First-principles data

K3Ce2ZrSe6 (space group C2/m) | r2SCAN+rVV10 | electron effective mass 0.86 mₑ
Be2SnSiAs4 (space group No. 82), biaxially strained by +1.6% in the (110) plane, cell otherwise fixed | vdW-DF-cx | strain energy Es 5.610 meV per atom | mean biaxial stress (tension positive) 2.671 GPa
CuAlTe2(110) with a CdSnP2(110) overlayer | r2SCAN+rVV10 with HSE06 band edges (remark: not checked against measurements) | band offset VBM(CdSnP2) − VBM(CuAlTe2) -0.26 eV | band offset CBM(CdSnP2) − CBM(CuAlTe2) -1.17 eV
SrCd3Au4 (space group No. 156) | GGA-PBEsol | wavenumber of the lowest-lying optical phonon at the Brillouin zone centre (negative if imaginary) 31.78 cm^-1
(221) Be10Ge3Te16 surface (space group No. 218) | r2SCAN+rVV10 (remark: may be polar) | surface energy σ 0.65 J/m^2
Mg2Rh (space group No. 164) | PET-OMat-S (machine-learned potential) | wavenumber of the lowest-lying optical phonon at the Brillouin zone centre (negative if imaginary) 92.65 cm^-1
Sr2LaPtO6 (space group No. 14), T = 600 K | r²SCAN | lattice thermal conductivity (κl) along [100] 1.3 W m⁻¹ K⁻¹ | b-axis lattice thermal conductivity 1.3 W m⁻¹ K⁻¹ | LTC along the c-axis 1.4 W m⁻¹ K⁻¹
Sc6Co5Pt (space group No. 65) | r²SCAN | rigidity modulus 66.0 GPa | E-modulus 165 GPa | Poisson's ratio 0.25 | volumetric mass density 6.59 g/cm3 | bulk modulus −V(∂P/∂V) 108 GPa | universal anisotropy 0.01
YCuO3 (space group No. 57) | r²SCAN | root mean square displacement (RMSD) of Y along the crystallographic a axis at 298 K 0.064 Å | u_rms(Y) along b at 298 K 0.070 Å | rms displacement of Y along c at 298 K 0.062 Å | root mean square displacement (RMSD) of Cu along the crystallographic a axis at 298 K 0.074 Å | u_rms(Cu) along b at 298 K 0.061 Å | rms displacement of Cu along c at 298 K 0.056 Å
Li2Mg2SbP (space group No. 99) | GGA-PBEsol (remark: doubtful) | orientationally averaged effective hole mass (harmonic average) 0.325 mₑ
powellite (CaMoO4) | r²SCAN | depth of the electron polaron state below the conduction band minimum 1.69 eV | self-trapping energy of the electron polaron 0.71 eV | self-trapping energy EST of an electron polaron on a metal or metalloid atom 0.71 eV
Co2Si(P2O7)2 (space group No. 15) | r2SCAN+U | mean Bader basin volume V_Bader of Co 9.5 Å³ | mean Bader basin volume V_Bader of Si 2.7 Å³ | mean Bader basin volume V_Bader of P 2.8 Å³ | mean Bader basin volume V_Bader of O 15.4 Å³
CuCdAlTe3 (space group No. 8), p-type conduction | HSE06 + SOC | thermopower at 900 K for a doping level of 1e+18 cm⁻³ 604 uV/K | thermopower at 900 K for a doping level of 1e+19 cm⁻³ 408 uV/K | thermopower at 900 K for a doping level of 1e+20 cm⁻³ 226 uV/K | thermopower at 900 K for a doping level of 1e+21 cm⁻³ 83 uV/K
AuTcBr6 (space group C2/m) | r2SCAN+rVV10 | energy separation to the next valence band of the same spin 0.01 eV
La3RhPd (space group No. 2) | r²SCAN | number of 5d electrons per lanthanum atom in filled states 2.1 | mean energy of the filled lanthanum 5d states measured from the Fermi level -1.78 eV | number of 4f electrons per lanthanum atom in filled states 0.2 | mean energy of the filled lanthanum 4f states measured from the Fermi level -2.04 eV | number of 4d electrons per rhodium atom in filled states 8.3 | mean energy of the filled rhodium 4d states measured from the Fermi level -2.68 eV
HgCN2 (space group P21/c), at 8 GPa | optB88-vdW | electron effective mass 0.57 mₑ